DFT results

| compound | space group | functional | V/N [Å³/atom] |
|---|---|---|---|
| Ag1 Cs1 Te1 | P-6m2 | r2SCAN+rVV10 | 36.6 |
| N2 Pa1 | C2/c | r²SCAN | 14.8 |
| Ru3 Si2 Th1 | P6/mmm | r²SCAN | 16.4 |
| H2 Mo3 Ti2 | I4/mmm | r²SCAN | 11.9 |